First-principles data

At the r2SCAN level, NpRu2Zn (space group P4/mmm, #123) shows a magnetic moment per formula unit of 1.73 μB.
At the r2SCAN+rVV10 level, CuReO4 (space group P2/c) shows a total spin moment of 0.00 μB/formula unit.
According to r2SCAN, PtTh3 (space group Pnma, #62) has a total spin moment of 0.00 μB/formula unit.
At the r2SCAN level, Al2CuF2Li3O4 (space group P63/mmc, #194) shows a total spin moment of 0.00 μB/formula unit.
According to r2SCANh, Ba5BiIr4O18 (space group P1, #1) (remark: the magnetic order is undecided) has a net magnetic moment of 1.00 μB per formula unit.
At the r2SCAN level, FeSbTe (space group Pmn21) shows a net magnetic moment of 0.00 μB per formula unit.
At the PBEsol+SOC level, MnO4Pd (space group P-1, #2) shows a magnetic moment per formula unit of 0.00 μB.
At the r2SCAN+rVV10 level, cristobalite-type BAsO4 (space group I-4) shows a total magnetic moment of 0.00 μB per formula unit.